First-principles data

Task: estimate the r2SCAN result for MgMn2O4 (space group Cmcm).
Answer: cell volume V (Z = 4) 269.1 Å³

Q: What does PBEsol give for TiMn$_{2}$Cd (space group No. 123) (remark: doubtful)?
A: The unit cell volume (Z = 1) is 57.74 Å³ and the volume per atom is 14.43 Å³.